First-principles data

Zr2AlGe (space group P2_1/m) by DFT (r2SCAN) → K_0 124 GPa